Simulation summary

Compound  Symmetry  expt.  Method  Heat capacity at constant pressure at 300 K (r2SCAN) [J/(mol K)]
NbMnCo2  Fm-3m  -  r2SCAN, quasi-harmonic to first order, at constant pressure, with the electrons' part, if any  94.0
magnesium orthogermanate (Mg2GeO4)  I-42d, #122  -  r2SCAN, quasi-harmonic to first order, at constant pressure, with the electrons' part, if any  125.3
CaGe2O5  Pbam, #55  -  r2SCAN, quasi-harmonic to first order, at constant pressure, with the electrons' part, if any  145.6
RuNdCa2O6  Pc, #7  -  r2SCAN+rVV10, quasi-harmonic to first order, at constant pressure, with the electrons' part, if any  200
tribarium diarsenate (Ba3(AsO4)2)  R-3m, #166  heat capacity 257.21 J/(mol K) (298.15 K)  r2SCAN, quasi-harmonic to first order, at constant pressure, with the electrons' part, if any  261
VTl5O5  P1, #1  -  r2SCAN+rVV10, quasi-harmonic to first order, at constant pressure, with the electrons' part, if any  243
Ca2Si5N8  Cc, #9  -  r2SCAN, quasi-harmonic to first order, at constant pressure, with the electrons' part, if any  226
KAsTeO6  P312, #149  -  r2SCAN+rVV10, quasi-harmonic to first order, at constant pressure, with the electrons' part, if any  162.0